DFT results

AlOCl (space group Pmmn, No. 59) / r2SCAN+rVV10 / electron mass within layers 0.39 m_e / electron density of states mass 0.40 m_e / effective density of conduction states at 300 K 6.2e+18 per cm³ / distance to the next conduction band 1.08 eV / hole mass 1.9 m_e / hole mass within layers 1.4 m_e
RbPdH$_{2}$F$_{8}$ (space group P$\bar{1}$, No. 2) / r2SCAN / electron mass within layers 27 m_e / electron density of states mass 9.0 m_e / effective density of conduction states at 300 K 6.8e+20 per cm³ / distance to the next conduction band of its spin 2.45 eV / distance to the conduction bottom of the other spin 2.29 eV / hole mass 7.4 m_e
Ca3Cu2Br8 (space group C2/m) / r2SCAN+rVV10 / electron mass within layers 0.50 m_e / electron density of states mass 0.55 m_e / effective density of conduction states at 300 K 1e+19 per cm³ / distance to the next conduction band 0.72 eV / hole mass 22 m_e / hole mass within layers 21 m_e
GaTaOBr$_{4}$ (space group C2, No. 5) / r2SCAN+rVV10 / electron mass within layers 0.63 m_e / electron density of states mass 2.8 m_e / effective density of conduction states at 300 K 1.2e+20 per cm³ / distance to the next conduction band 2.18 eV / hole mass 0.82 m_e / hole mass within layers 0.67 m_e
CsHg$_{5}$Cl$_{11}$ (space group C2/m, No. 12) / r2SCAN+rVV10 / electron mass within layers 0.45 m_e / electron density of states mass 0.54 m_e / effective density of conduction states at 300 K 9.9e+18 per cm³ / distance to the next conduction band 0.96 eV / hole mass 4.0 m_e / hole mass within layers 6.5 m_e
RbGeH (space group P2$_{1}$/m, No. 11) / r2SCAN+rVV10 / electron mass within layers 0.16 m_e / electron density of states mass 0.48 m_e / effective density of conduction states at 300 K 8.4e+18 per cm³ / distance to the next conduction band 1.16 eV / hole mass 1.3 m_e / hole mass within layers 1.5 m_e
AgAuCl$_{4}$ (space group C2/c, No. 15) / r2SCAN+rVV10 / electron mass within layers 1.4 m_e / electron density of states mass 1.4 m_e / effective density of conduction states at 300 K 4.3e+19 per cm³ / distance to the next conduction band 0.31 eV / hole mass 1.8 m_e / hole mass within layers 1.4 m_e
ordered HgI$_{0.5}$Br$_{1.5}$ (space group Pmm2, No. 25) / r2SCAN+rVV10 / electron mass within layers 0.23 m_e / electron density of states mass 0.24 m_e / effective density of conduction states at 300 K 3e+18 per cm³ / distance to the next conduction band 1.37 eV / hole mass 1.3 m_e / hole mass within layers 0.93 m_e